Crystal & Symmetry & Functional & Result \\
\hline
high-temperature barium metasilicate & - & rigid-ion Morse (force field) & unit cell volume 329.2 Å³; number of formula units Z 4; volume per atom 16.46 Å³ \\
Ni3S2 & Cmcm & DFT-r2SCAN & unit cell volume (20 atoms) 240.2 Å³ \\
As₂Se₂S & C2/m & r2SCAN+rVV10 & unit cell volume 474.2 Å³; number of formula units Z 4 \\
Au₆Sr₂Ge₃ & P-62m & DFT-r2SCAN & unit cell volume (11 atoms) 239.7 Å³ \\
K2SrCd2O4 & C2/m & DFT-PBEsol & unit cell volume 330.3 Å³; number of atoms in the cell 18 \\
HgRuZr₂ & P4/mmm & PET-OMat-S (machine-learned potential) & unit cell volume (Z = 1) 78.76 Å³ \\
B2NP & P3m1 & MACE-MPA-0 (machine-learned potential) & unit cell volume 36.26 Å³; number of atoms in the cell 4 \\
LuRbF₄ & Cmcm & DFT-r2SCAN & unit cell volume (Z = 4) 471.1 Å³ \\
NiTaSi & F-43m & DFT-PBEsol & unit cell volume (Z = 4) 176.6 Å³; volume per atom 14.72 Å³ \\
Si2Te3 & P1 & DFT-r2SCAN & unit cell volume 286.2 Å³; number of formula units Z 2; volume per atom 28.62 Å³ \\
RuNiGeSi & P21/m & SevenNet-0 (machine-learned potential) & unit cell volume (Z = 2) 110.2 Å³; volume per atom 13.77 Å³ \\
WGeSi & I4mm & DFT-PBEsol & unit cell volume 84.64 Å³; number of atoms in the cell 6 \\
Ga₇BAs₈ & Pm & PET-OMAD-S (machine-learned potential) & unit cell volume 341.3 Å³; number of formula units Z 1; volume per atom 21.33 Å³ \\
Na₃PS₂Se₂ & P2₁ & DFT-PBEsol & unit cell volume (Z = 2) 356.9 Å³ \\
CdHgZnSe3 & Cm & PET-OMAD-S (machine-learned potential) & unit cell volume (Z = 4) 632.6 Å³ \\
SnAgCu & P4/nmm & DFT (LDA) & unit cell volume 111.1 Å³; number of atoms in the cell 6; volume per atom 18.52 Å³ \\